DFT results

formula; theory; remark; result
cubic LaCd(100) covered by hexagonal Hf₃Al₃C₅(0001); r²SCAN+rVV10; -; "work of separation 2.32 J/m2; closest atomic contact across the interface 2.61 Å; contact potential difference (CPD) -0.209 eV"
tungsten(110) on a ThH2-structured diplatinum silicide (112) substrate; r²SCAN+rVV10; -; "work of separation 4.40 J/m2; min(W_sep, 2γ_metal) 4.40 J/m2; angle of contact 83 deg; equilibrium interfacial distance d0 2.20 Å"
rhombohedral antimony telluride (0001) covered by bcc tungsten(110); r²SCAN+rVV10; this method failed a lab check: work of separation; work of separation 2.12 J/m2
lanthanum(111) on a V-terminated A15-structured trivanadium silicide (001) substrate; r²SCAN+rVV10; -; "work of separation 2.70 J/m2; min(W_sep, 2γ_metal) 1.70 J/m2; angle of contact 0 deg; equilibrium interfacial distance d0 1.85 Å"
tetragonal pentavanadium trisilicide (101) covered by α-Ti₃AlC₂(0001); r²SCAN+rVV10; -; "work of separation 4.22 J/m2; closest atomic contact across the interface 2.46 Å; contact potential difference (CPD) 0.46 eV"
I-42d CuGaSe2(110) on F-43m BP(110); r²SCAN+rVV10; -; "work of separation 1.04 J/m2; closest atomic contact across the interface 2.06 Å; interface dipole potential step ΔV -0.67 eV"
bcc lithium(110) covered by CaCu5-type ThIr₅(11-21); r²SCAN+rVV10; -; "work of separation 2.89 J/m2; closest atomic contact across the interface 2.47 Å; contact potential difference (CPD) 1.58 eV"
rutile iridium oxide (110) covered by tetragonal Mn₂Au(001); r²SCAN+rVV10; -; "work of separation 4.05 J/m2; closest atomic contact across the interface 2.02 Å; contact potential difference (CPD) -2.24 eV"
spinel magnesium indium sulfide (100) covered by titanium dioxide (112) (I4₁/amd); r²SCAN+rVV10; -; "work of separation 0.88 J/m2; closest atomic contact across the interface 1.97 Å; interface dipole potential step ΔV 0.00 eV"
nickel(001) on a B-type pentoxide-structured tantalum pentoxide (100) substrate; r²SCAN+rVV10; this method failed a lab check: a work of adhesion's change between two substrates; "work of separation 1.43 J/m2; min(W_sep, 2γ_metal) 1.43 J/m2; angle of contact 121 deg"
Pnnm FeP2(010) on P-31m SrSb2O6(10-11); r²SCAN+rVV10; -; "work of separation 0.87 J/m2; closest atomic contact across the interface 1.55 Å; interface dipole potential step ΔV 0.92 eV"
F-43m CdTe(100) on I41/amd Mg2NF(001); r²SCAN+rVV10; -; "work of separation 0.613 J/m2; closest atomic contact across the interface 2.28 Å; interface dipole potential step ΔV 1.18 eV"